DFT results

Crystal	Symmetry	Method	Result
LaIrSn2	Cmcm	r2SCAN	⟨q_Bader⟩(La) 1.57 e; ⟨q_Bader⟩(Ir) -1.55 e; ⟨q_Bader⟩(Sn) -0.01 e
FeCoIr3	R3m	r2SCAN	average interband ε₂ between 800 and 2500 nm 78